r2SCAN run on Cu2MgSiS4 (I-42m) finished: hole mass (in the ab plane) = 1.2 m_e, hole mass (along c) = 1.3 m_e
r²SCAN+rVV10 run on Rb2CaSn2Se4 (C2/m), 119Sn Mössbauer spectrum finished: isomer shift against CaSnO3 or SnO2 (Sn) = 2.83 mm/s, quadrupole splitting (Sn) = 1.02 mm/s, field gradient Vzz (Sn) = -12.2 ×10²¹ V/m², field gradient's asymmetry (Sn) = 0.13